DFT results

compound & space group & case & method & remark & result \\
\hline
Au2BrI & P-421m & +0.5% [110] uniaxial strain & rVV10 & - & lowest optical phonon at the zone centre (negative if imaginary) 20.70 cm⁻¹ \\
MAX-phase V2GaC & - & - & r²SCAN & - & net moment 0.00 μB per atom \\
MoRuCo & P63/mmc & - & MACE-MPA-0 (machine-learned potential) & - & energy of formation 0.04 eV per atom \\
Si0.76P0.24Ox glass & - & - & r²SCAN & a learned potential made the glass & static dielectric constant 4.17 \\